Simulation summary

At the HSE06 level, a pair made of a zirconium-site vacancy and a silicon-on-hafnium substitution in ordered Hf0.5Zr0.5O2 (space group Pc) (chemically ordered alloy) (remark: the host may rearrange around Si_Hf–v_Zr(-1); Si_Hf–v_Zr can rearrange into a lower defect) shows a metastable (−/2−) double acceptor level above the valence band of 1.97 eV and a metastable (−/2−) double acceptor level below the conduction band of 3.61 eV.

According to r2SCAN, Al on Zr's site next to N on O's site in monoclinic ZrO2 (space group P21/c) has a metastable (2+/+) double donor level above the valence band of 1.81 eV and a metastable (−/2−) double acceptor level above the valence band of 1.56 eV.

According to r2SCAN, a pair made of an interstitial nitrogen atom and a tantalum-on-hafnium substitution in monoclinic hafnium oxide (remark: Ta_Hf–N_i(-2) can rearrange into a lower defect; Ta_Hf–N_i can rearrange into a lower defect) has a metastable (−/2−) double acceptor level above the valence band of 2.09 eV.

At the HSE06 level, a pair made of oxygen on the nitrogen site and a fluorine-on-oxygen substitution in sinoite (disilicon dinitride oxide) shows a metastable (−/2−) double acceptor level above the valence band of 4.87 eV and a metastable (−/2−) double acceptor level below the conduction band of 1.74 eV.

According to HSE06, a gallium-on-magnesium substitution in rock-salt magnesium oxide has a metastable (+/0) donor level above the valence band of 5.91 eV, a metastable (+/0) donor level below the conduction band of 0.63 eV, a metastable (0/−) acceptor level above the valence band of 5.45 eV and a metastable (0/−) acceptor level below the conduction band of 1.09 eV.